Simulation summary

Compound; Symmetry; Functional; Result
CsPt5PbTe2; Cmmm; DFT-r2SCAN; "cell volume V 439.4 Å³; number of formula units Z 2; volume per atom 24.41 Å³"
rhombohedral Na2NbO6Ta; R-3; DFT-PBEsol; "cell volume (hexagonal axes) 353.5 Å³; number of atoms in the cell 30; volume per atom 11.78 Å³"
SrIrSi; P213; PET-MAD-S 1.6 (machine-learned potential); "volume of the unit cell 271.2 Å³; number of formula units Z 4"
SrPdAl3; Fmm2; DFT-PBEsol; volume of the unit cell (20 atoms) 410.1 Å³
tetragonal Sn4Sr; I4/mmm; DFT-r2SCAN; unit cell volume (Z = 2) 315.6 Å³
tetragonal VZn8; I4/mmm; DFT-HSE06; "cell volume 266.7 Å³; number of atoms in the cell 18"
rhombohedral Mg3S2Sn2Te3; R3m; PET-OMat-S (machine-learned potential); "unit cell volume (hexagonal axes) 770.0 Å³; number of atoms in the cell 30"
szomolnokite (FeSO4·H2O); C2/c; r2SCAN+rVV10; volume of the unit cell (Z = 4) 355.3 Å³